{"compound": "Co3AlSi5", "space_group": "C2/c, monoclinic", "method": "r²SCAN", "unscreened plasma frequency [eV]": 4.97, "Fermi velocity v_F (rms) [×10⁵ m/s]": 5.39, "ρ_0λ product [×10⁻¹⁶ Ω m²]": 11.7, "plasma frequency along the direction where it is lowest [eV]": 4.71, "maximum Drude plasma frequency [eV]": 5.44, "ρ × λ (best axis) [×10⁻¹⁶ Ω m²]": 10.0}
{"compound": "Sc2PdPt8Bi", "space_group": "Cm, monoclinic", "system": "small pair separation", "method": "BEEF-vdW", "DOS near E_F (about ±0.4 eV) [states/eV per atom]": 0.522}
{"compound": "Pt2Ge", "space_group": "P31m, trigonal", "system": "Cd on the Pt site (10-fold site), 1 out of 18", "method": "HSE", "DOS near E_F (about ±0.4 eV) [states/eV per atom]": 0.120}
{"compound": "Sc3NiPd2", "space_group": "P4/mmm, tetragonal", "method": "r²SCAN", "ħω_max [meV]": 35}
{"compound": "Ni2FeRhO6", "space_group": "R3, rhombohedral", "system": "300 K", "method": "r²SCAN+U", "phonon frequency at which cumulative κ_lat reaches 50% of the total [1/cm]": 85, "phonon frequency at which cumulative κ_lat reaches 90% of the total [1/cm]": 194}
{"compound": "Cs2Ag2SeS", "space_group": "P21/m, monoclinic", "method": "r²SCAN + SOC", "hole-band spin splitting [meV]": 0.00, "valence-band linear Rashba/Dresselhaus spin-splitting coefficient [eV Å]": 0.00, "spin splitting Δ_CB [meV]": 0.00, "spin-splitting coefficient α_CB [eV Å]": 0.00}
{"compound": "CaAgPO4", "space_group": "Cmcm", "system": "(001) surface, ending in half a plane of Ca over O, from the bulk band edges", "method": "r²SCAN", "surface ionisation energy [eV]": 4.43}
{"compound": "cubic Sc3InN(100)/monoclinic LaVO4(001)", "method": "r²SCAN+rVV10", "d_min (film–substrate) [Å]": 1.92, "interface dipole [eV]": -0.673}
{"compound": "Ca2CoNpO6", "space_group": "P21/c, monoclinic", "method": "r²SCAN+U", "mean Bader charge on calcium atoms [e]": 1.61, "mean Bader charge on cobalt atoms [e]": 1.44, "mean Bader charge on neptunium atoms [e]": 2.73, "mean Bader charge on oxygen atoms [e]": -1.23}
{"compound": "Tb3Rh7Si4", "space_group": "C2/m, monoclinic", "system": "(112)-oriented surface", "method": "r²SCAN", "work function [eV]": 4.19}
{"compound": "CsLiCN2", "space_group": "P2/c, monoclinic", "system": "Si on the N site", "method": "HSE", "remark": "further charges may be stable", "(+3/+2) level relative to the valence band maximum [eV]": 1.32, "(+3/+2) level's depth below the conduction band minimum [eV]": 2.69, "(+2/+1) level relative to the valence band maximum [eV]": 1.34, "(+2/+1) level's depth below the conduction band minimum [eV]": 2.68, "(+1/0) level relative to the valence band maximum [eV]": 2.17, "(+1/0) level's depth below the conduction band minimum [eV]": 1.85}
{"compound": "K2Ni3S4", "space_group": "Fddd, orthorhombic", "system": "electrons as charge carriers", "method": "HSE06 + SOC", "Seebeck coefficient (1e+18 cm⁻³ doping, 600 K) [uV/K]": -732, "Seebeck coefficient (1e+19 cm⁻³ doping, 600 K) [uV/K]": -534, "Seebeck coefficient (1e+20 cm⁻³ doping, 600 K) [uV/K]": -336, "Seebeck coefficient (1e+21 cm⁻³ doping, 600 K) [uV/K]": -142}